Ba2ScBiN6 (P4/mmm) was studied in r2SCAN, where its conventional cell volume equals 161.4 Å³ and its number of formula units Z equals 1.
Cu4Ga3IrTe8 (P-4) was studied in r2SCAN, where its unit cell volume (16 atoms) equals 429.3 Å³.
Within PET-MAD-S 1.6 (machine-learned potential), ScBAs2 (Cm) is found to have a conventional cell volume (24 atoms) of 420.3 Å³.
In3SbSeTe5 (Cm) was studied in PBE, where its volume of the conventional unit cell (20 atoms) equals 678.1 Å³ and its volume per atom equals 33.91 Å³.
Within LDA, palladium is found to have a unit cell volume of 56.60 Å³, a number of atoms in the cell of 4 and a volume per atom of 14.15 Å³.
Within PBEsol, Hf2NbInC (P4/mmm) is found to have a unit cell volume of 86.27 Å³, a number of atoms in the cell of 5 and a volume per atom of 17.25 Å³.
B20 RuGe (P213) was studied in HSE12s, where its unit-cell volume (Z = 4) equals 111.4 Å³ and its volume per atom equals 13.92 Å³.
Within r2SCAN, CuBO2 (I-4) is found to have a cell volume (Z = 6) of 297.1 Å³.
CsRbH2Cl4 (I422) was studied in HSE06, where its volume of the unit cell (16 atoms) equals 469.6 Å³.
Within PET-OMat-S (machine-learned potential), MgScIr4 (F-43m) is found to have a unit cell volume (24 atoms) of 403.2 Å³.
Within r2SCAN, CeYRh2P2 (Pc) is found to have a unit cell volume of 225.8 Å³ and a number of atoms in the cell of 12.
Within r2SCAN, La4RhSb (C2/c) is found to have a unit cell volume of 742.6 Å³, a number of atoms in the cell of 24 and a volume per atom of 30.94 Å³.
MnGa2SnN4 (I-42m) was studied in HSE06, where its unit cell volume equals 202.9 Å³ and its number of formula units Z equals 2.
Within PBE0, corundum-type vanadium sesquioxide is found to have a unit cell volume (hexagonal axes, 30 atoms) of 301.8 Å³.
ScHf2AuN (P4/mmm) was studied in r2SCAN, where its conventional cell volume (5 atoms) equals 83.75 Å³.
CuRhSe4 (C2/m) was studied in r2SCAN, where its unit cell volume equals 235.9 Å³ and its number of formula units Z equals 2.